DFT results

r2SCAN meta-GGA gives orthorhombic Y₁₁Ni₄Al₉ intermetallic [#65] a nearest neighbours (Y–Ni) of 2.70 Å, a nearest neighbours (Ni–Al) of 2.78 Å and a nearest neighbours (Y–Al) of 3.06 Å.

DFT (PBEsol) gives HfNb5Pd2 [Immm] (remark: doubtful: the cell and its end members may not have kept one structure) an energy of mixing from Nb3Pd and Hf3Pd in the Cmmm structure of 78.77 meV/atom.

r2SCAN meta-GGA gives tetragonal SrTiPt₂Al intermetallic [#119] a lowest optical phonon at the zone centre (negative if imaginary) of 103.6 cm⁻¹.

r2SCAN meta-GGA gives tetragonal Au1 Cu1 Ge1 Hg1 S4 [#82] a density of 6.468 g/cm³, a mean distance to the nearest neighbour of 2.333 Å, a lattice constant a of 5.633 Å, a lattice constant c of 10.71 Å and a mean distance from the Ge site to its 4 nearest neighbours of 2.257 Å.

r2SCAN meta-GGA gives monoclinic Sr₂MgAl₃ intermetallic [#8] a mean energy of a set of vacancies of 1.31 eV.

In experiments on O4 Sb1 Ta1 (stibiotantalite, Pna21), the refractive index is 2.46 (single crystal, at 589 nm, greatest principal value). r2SCAN+D3(BJ)-ATM predicts that orthorhombic O4 Sb1 Ta1 [#30] has a mean electronic relative permittivity of 5.635 and a long-wavelength refractive index (mean over directions) of 2.374.

r2SCAN+rVV10 gives a-Al–Sr–Ti–O (24.9 at.% Al, 10.2 at.% Sr, 5.7 at.% Ti and 59.1 at.% O) (remark: a learned potential made the glass) a density of 3.54 g/cm³.

r2SCAN shifted to the HSE06 gap gives Na3Sc2(PO4)3 [Cc] a refractive index at long wavelengths of 1.60, an electronic permittivity of 2.57, a refractive index at 589 nm of 1.62, a birefringence at long wavelengths of 0.008, a birefringence at 589 nm of 0.009 and a Abbe number of 57.

r2SCAN meta-GGA gives monoclinic C1 Cl2 N2 Sr2 [#12] a static dielectric constant of 6.9.

When AlF3 (R-3c) is measured, the band gap is 11.0 eV (approximate value). HSE06 hybrid DFT predicts that beta-aluminum fluoride has a calculated least direct gap of 10.26 eV.

r2SCAN meta-GGA predicts that ZnSiF6 [R-3] has an electron Frohlich coupling of 3.50, an electron polaron binding of 227 meV, an electron polaron mass of 1.2 m_e, a hole Frohlich coupling of 10.3 and a mean longitudinal polar phonon of 62 meV.

r2SCAN meta-GGA predicts that hexagonal SrIr₃Sn₂ intermetallic [#191] has a daylight through a 10 nm film of 35 %, a width of hyperbolic range of 0.00 eV and a mean interband ε2 from 800 to 2500 nm of 30.

r2SCAN+rVV10 shifted to the HSE06 gap predicts that tetragonal As1 Cs1 Rb2 S4 [#121] has an onset of direct absorption at 1 per μm of 3.81 eV, a calculated onset above band gap of 0.53 eV, an onset of direct absorption at 10 per μm of 4.36 eV, a direct absorption at 589 nm of 0.00 per μm and an efficiency of an ideal solar cell 0.5 μm thick by direct absorption of 0.5 %.

r2SCAN+U gives monoclinic Br2 I4 K2 U1 [#12] a hole mass (at 13° from the normal to the bc plane) of 2.6 m_e, a hole mass (along b) of 5.9 m_e and a hole mass (at 13° from c) of 13 m_e.

DFT-LDA gives Mg2LiInS4 [I-42m] an electron effective mass of 0.28 electron masses.

a learned potential gives amorphous Sb25Te66Se9 a density of 5.944 g/cm³, a number density of 29.398 atoms/nm³ and a mean coordination of 2.977.